Simulation summary

According to r²SCAN, Cu2CrO5 [I41/a, #88] has a cell volume V of 370.9 Å³ and a number of formula units Z of 4.
According to HSE12+SOC, yttrium dicarbide [C2/m, #12] has a cell volume V (Z = 4) of 157.4 Å³.
According to GGA-PBE, O3-NaTiO2 [R-3m, #166] has a cell volume V (hexagonal axes) of 129.1 Å³, a number of formula units Z of 3 and a volume per atom of 10.76 Å³.
According to PET-OMAD-S (machine-learned potential), α-TiPt has a cell volume V (Z = 2) of 60.26 Å³.
At the GGA-PBEsol level, NiAu3 [I4/mmm, #139] shows a cell volume V of 123.1 Å³ and a number of formula units Z of 2.
At the r2SCAN+D3(BJ)-ATM level, potassium peroxide [Cmce, #64] shows a cell volume V (16 atoms) of 296.0 Å³.
At the GGA-PBEsol level, CdZn2O3 [P3m1] shows a cell volume V (12 atoms) of 157.0 Å³.
At the HSE level, CdZnSe2 [I-42d, #122] shows a cell volume V of 414.3 Å³ and a number of atoms in the cell of 16.
At the vdW-DF-C09 level, Na2SiMoN4 [I-4, #82] shows a cell volume V (16 atoms) of 217.1 Å³.
At the r²SCAN level, fluorite cadmium fluoride [Fm-3m, #225] shows a cell volume V of 156.5 Å³ and a number of atoms in the cell of 12.
According to MACE-MPA-0 (machine-learned potential), VWCN [P3m1, #156] has a cell volume V of 38.43 Å³ and a number of atoms in the cell of 4.
According to PET-OMAD-S (machine-learned potential), Os2AuZn4Ga [R-3m, #166] has a cell volume V (hexagonal axes) of 335.9 Å³ and a number of atoms in the cell of 24.
According to rev-vdW-DF2, WRe3O12 [Pmm2, #25] has a cell volume V (16 atoms) of 199.9 Å³.
According to SOGGA, ScZrMo4 [F-43m, #216] has a cell volume V of 422.6 Å³, a number of formula units Z of 4 and a volume per atom of 17.61 Å³.
At the GGA-PBEsol level, Ti2CN [P4/mmm, #123] shows a cell volume V of 38.41 Å³, a number of formula units Z of 1 and a volume per atom of 9.601 Å³.
At the PET-OMat-S (machine-learned potential) level, Pd2SnGe [Pmn21, #31] shows a cell volume V of 145.7 Å³ and a number of atoms in the cell of 8.